DFT results

Task: estimate the r²SCAN+rVV10 result for ClH$_{12}$N$_7$P$_2$ (P$\bar{1}$).
Answer: principal EFG component V$_{zz}$ at the Cl site -1.23 ×10²¹ V/m², EFG asymmetry parameter η at the Cl site 0.59, Cl quadrupolar coupling magnitude 2.43 MHz and highest pure quadrupole resonance frequency of chlorine 1.28 MHz

Task: estimate the r²SCAN+rVV10 result for In$_2$ScTe$_4$Y (P2/m).
Answer: principal EFG component V$_{zz}$ at the Y site -0.68 ×10²¹ V/m², EFG asymmetry parameter η at the Y site 0.37, principal EFG component V$_{zz}$ at the Sc site -0.60 ×10²¹ V/m², EFG asymmetry parameter η at the Sc site 0.28, Sc quadrupolar coupling magnitude 3.17 MHz and highest pure quadrupole resonance frequency of scandium 0.674 MHz

Q: What does r2SCAN meta-GGA give for La$_2$O$_6$SnSr (R3)?
A: The principal EFG component V$_{zz}$ at the Sr site is 5.11 ×10²¹ V/m², the EFG asymmetry parameter η at the Sr site is 0.00, the Sr quadrupolar coupling magnitude is 37.7 MHz, the highest pure quadrupole resonance frequency of strontium is 6.28 MHz, the principal EFG component V$_{zz}$ at the Sn site is 1.25 ×10²¹ V/m² and the EFG asymmetry parameter η at the Sn site is 0.00.

Task: estimate the r2SCAN meta-GGA result for TiZn$_2$Zr$_3$ (Cmmm).
Answer: principal EFG component V$_{zz}$ at the Ti site 1.86 ×10²¹ V/m², EFG asymmetry parameter η at the Ti site 0.87, Ti quadrupolar coupling magnitude 11.1 MHz, highest pure quadrupole resonance frequency of titanium 2.19 MHz, principal EFG component V$_{zz}$ at the Zn site 1.48 ×10²¹ V/m² and EFG asymmetry parameter η at the Zn site 0.57

Task: estimate the r2SCAN meta-GGA result for Ti2BiN (P63/mmc).
Answer: principal EFG component V$_{zz}$ at the Ti site 2.09 ×10²¹ V/m², EFG asymmetry parameter η at the Ti site 0.00, Ti quadrupolar coupling magnitude 12.5 MHz, highest pure quadrupole resonance frequency of titanium 2.68 MHz, principal EFG component V$_{zz}$ at the Bi site -55.8 ×10²¹ V/m² and EFG asymmetry parameter η at the Bi site 0.00

Q: What does r2SCAN meta-GGA give for magnesium hexafluorosilicate (P$\bar{3}$1c)?
A: The principal EFG component V$_{zz}$ at the F site is 13.9 ×10²¹ V/m² and the EFG asymmetry parameter η at the F site is 0.15.

Task: estimate the r2SCAN meta-GGA result for In$_2$Pd$_2$Pt$_3$ (C2/m).
Answer: principal EFG component V$_{zz}$ at the Pd site -1.94 ×10²¹ V/m², EFG asymmetry parameter η at the Pd site 0.33, Pd quadrupolar coupling magnitude 31.0 MHz, highest pure quadrupole resonance frequency of palladium 9.11 MHz, principal EFG component V$_{zz}$ at the In site 6.03 ×10²¹ V/m² and EFG asymmetry parameter η at the In site 0.04

Q: What does r²SCAN+U give for FeLaNiO$_6$Zn (Cm)?
A: The principal EFG component V$_{zz}$ at the La site is -15.3 ×10²¹ V/m², the EFG asymmetry parameter η at the La site is 0.46, the La quadrupolar coupling magnitude is 76.2 MHz, the highest pure quadrupole resonance frequency of lanthanum is 16.0 MHz, the principal EFG component V$_{zz}$ at the Zn site is -2.21 ×10²¹ V/m² and the EFG asymmetry parameter η at the Zn site is 0.28.

Task: estimate the r2SCAN meta-GGA result for Al$_3$Hf$_3$NiSi$_2$ (P$\bar{6}$2m).
Answer: principal EFG component V$_{zz}$ at the Si site -1.88 ×10²¹ V/m² and EFG asymmetry parameter η at the Si site 0.00

Q: What does r2SCAN meta-GGA give for Fe$_{10}$LaY (Pmmm)?
A: The principal EFG component V$_{zz}$ at the La site is 14.7 ×10²¹ V/m², the EFG asymmetry parameter η at the La site is 0.01, the La quadrupolar coupling magnitude is 73.0 MHz, the highest pure quadrupole resonance frequency of lanthanum is 15.6 MHz, the principal EFG component V$_{zz}$ at the Y site is 7.33 ×10²¹ V/m² and the EFG asymmetry parameter η at the Y site is 0.11.

Q: What does r2SCAN meta-GGA give for AgSr$_2$Zn (P4/mmm)?
A: The principal EFG component V$_{zz}$ at the Sr site is 0.20 ×10²¹ V/m², the EFG asymmetry parameter η at the Sr site is 0.00, the Sr quadrupolar coupling magnitude is 1.51 MHz, the highest pure quadrupole resonance frequency of strontium is 0.251 MHz, the principal EFG component V$_{zz}$ at the Ag site is -2.78 ×10²¹ V/m² and the EFG asymmetry parameter η at the Ag site is 0.00.

Task: estimate the r2SCAN meta-GGA result for Mg4Au2Ge (R-3m).
Answer: principal EFG component V$_{zz}$ at the Ge site 6.72 ×10²¹ V/m², EFG asymmetry parameter η at the Ge site 0.00, Ge quadrupolar coupling magnitude 31.8 MHz and highest pure quadrupole resonance frequency of germanium 5.31 MHz